First-principles data

[r²SCAN+rVV10] C2H4CuN8O2 (space group P-1): Cu local moment = 0.71 μB